Crystal & Symmetry & Functional & Result \\
\hline
In3NP2 & P3m1 & DFT (PBEsol) & volume of the unit cell (Z = 1) 131.4 Å³ \\
Zr3TaC4 & Pm-3m, No. 221 & r2SCAN meta-GGA & volume of the unit cell 100.0 Å³; number of atoms in the cell 8; volume per atom 12.51 Å³ \\
Cu2In & Cmcm, No. 63 & r²SCAN+SOC & volume of the unit cell (12 atoms) 179.5 Å³ \\
TiSiO4 (titanium orthosilicate) & Cmmm, No. 65 & WC & volume of the unit cell 110.2 Å³; number of atoms in the cell 12; volume per atom 9.181 Å³ \\
PbSiP2 & P3m1, No. 156 & DFT (PBEsol) & volume of the unit cell 104.4 Å³; number of atoms in the cell 4 \\
Pt5Al3 & Pbam, No. 55 & DFT (PBEsol) & volume of the unit cell (Z = 2) 230.2 Å³ \\
TiCrSb & Pnma, No. 62 & r2SCAN meta-GGA & volume of the unit cell (12 atoms) 219.5 Å³ \\
TaPd & Pm-3m, No. 221 & DFT (PBEsol) & volume of the unit cell (2 atoms) 32.55 Å³ \\
Sc6HfIn & P4/mmm, No. 123 & r2SCAN meta-GGA & volume of the unit cell 188.6 Å³; number of formula units Z 1 \\
TaNbS4 & R3m, No. 160 & rVV10 & volume of the unit cell (hexagonal axes) 357.0 Å³; number of formula units Z 3 \\
Cs5P5Se12 & P-4, No. 81 & vdW-DF3-opt2 & volume of the unit cell 1421 Å³; number of formula units Z 2 \\
Ti3C2Si & P63/mmc, No. 194 & DFT-LDA & volume of the unit cell (Z = 2) 138.2 Å³; volume per atom 11.52 Å³ \\
Ti4AlSb & P-1 & HISS & volume of the unit cell 101.7 Å³; number of atoms in the cell 6 \\
Zr2SiC & P63/mmc, No. 194 & PET-MAD-S 1.6 (machine-learned potential) & volume of the unit cell (8 atoms) 130.4 Å³ \\
Hf2Si3C3Sn2 & R3m & DFT-LDA & volume of the unit cell (hexagonal axes) 471.4 Å³; number of formula units Z 3 \\
Mg6CoNi2 & P2 & MACE-MPA-0 (machine-learned potential) & volume of the unit cell 311.6 Å³; number of atoms in the cell 18; volume per atom 17.31 Å³ \\
ZnCuSn2P3Sb & P1, No. 1 & PET-OMAD-S (machine-learned potential) & volume of the unit cell 185.8 Å³; number of atoms in the cell 8 \\
NaCl-type tin monosulfide & - & DFT-LDA & volume of the unit cell (Z = 4) 184.0 Å³; volume per atom 23.00 Å³ \\
Li2SOH2 & Pmn21 & MACE-MPA-0 (machine-learned potential) & volume of the unit cell (Z = 2) 142.4 Å³ \\
SnWO4 (tin tungstate) & P213, No. 198 & PBE0 & volume of the unit cell 432.2 Å³; number of formula units Z 4 \\
In3AlP3As & P3m1 & GFN1-xTB (tight binding) & volume of the unit cell (8 atoms) 202.7 Å³ \\
orthorhombic-I hafnium oxide & - & DFT (PBEsol) & volume of the unit cell (Z = 8) 262.8 Å³ \\
EuIr2 & Fd-3m & r2SCAN meta-GGA & volume of the unit cell 441.8 Å³; number of atoms in the cell 24; volume per atom 18.41 Å³ \\
Sr2InRh3O8 & R3m, No. 160 & DFT (PBEsol) & volume of the unit cell (hexagonal axes, Z = 3) 588.4 Å³ \\
La4NiSb5 & P4mm, No. 99 & r²SCAN+rVV10 & volume of the unit cell (Z = 2) 606.6 Å³ \\
LiIrTe2 & P-3m1 & r2SCAN meta-GGA & volume of the unit cell (Z = 1) 88.08 Å³ \\
Sc2N & P63mc, No. 186 & DFT-LDA & volume of the unit cell (Z = 2) 91.12 Å³; volume per atom 15.19 Å³ \\
CaMgS2 & P4/mmm, No. 123 & DFT (PBE) & volume of the unit cell (Z = 1) 83.21 Å³ \\
GaAlBSb3 & Imm2, No. 44 & LAK & volume of the unit cell 318.4 Å³; number of formula units Z 2 \\
Y2CTe & R-3m & r2SCAN meta-GGA & volume of the unit cell (hexagonal axes) 268.9 Å³; number of formula units Z 3; volume per atom 22.41 Å³ \\
PbAt2 & R-3m, No. 166 & r²SCAN+rVV10 & volume of the unit cell (hexagonal axes, Z = 3) 402.8 Å³; volume per atom 44.75 Å³ \\
ScSnH & P-6m2, No. 187 & r2SCAN meta-GGA & volume of the unit cell (3 atoms) 48.84 Å³ \\